First-principles data

CuCd3Os4O14 in C2 by r2SCAN+U -> unit cell volume 519.2 Å³, number of atoms in the cell 44
BaPt4Si2 in P4/mmm, no. 123 by r2SCAN meta-GGA -> unit cell volume (Z = 1) 139.4 Å³
Mo2AlN in P63/mmc, no. 194 by PET-OMAD-S (machine-learned potential) -> unit cell volume (Z = 2) 100.4 Å³, volume per atom 12.55 Å³
LaAuTeS in R-3m by r2SCAN+rVV10 -> unit cell volume (hexagonal axes, 24 atoms) 677.8 Å³
Ba3MnSi3 in Cmce by DFT (PBE) -> unit cell volume 1771 Å³, number of atoms in the cell 56, volume per atom 31.62 Å³
Ti2Cu2InGa in P-6m2, no. 187 by PET-OMAD-S (machine-learned potential) -> unit cell volume (6 atoms) 90.65 Å³
La2ScAlO6 in R-3, no. 148 by optB88-vdW -> unit cell volume (hexagonal axes) 368.1 Å³, number of formula units Z 3
MnSnSe4 in C2/m, no. 12 by rVV10 -> volume of the conventional unit cell (12 atoms) 287.6 Å³, volume per atom 23.97 Å³
BaRh2Zn2 in I4/mmm, no. 139 by DFT (PBEsol) -> volume of the unit cell (10 atoms) 194.7 Å³, volume per atom 19.47 Å³
Co4Ni in C2/m, no. 12 by MACE-MPA-0 (machine-learned potential) -> volume of the conventional unit cell (Z = 2) 109.3 Å³, volume per atom 10.93 Å³
Ti3Ru3Si2Ge in P-6, no. 174 by MACE-MPA-0 (machine-learned potential) (remark: doubtful: it relaxed to a cell whose proportions differ from the given one's by over 8%) -> volume of the unit cell (9 atoms) 130.9 Å³, volume per atom 14.55 Å³
GaAlNAs in P3m1, no. 156 by DFT (PBE) -> cell volume (Z = 1) 68.46 Å³